Calculated properties

When hexagonal Ti₂Sb (#194) is calculated with r²SCAN-L, the density of states within about 0.4 eV of the Fermi level is 1.109 states/eV per atom.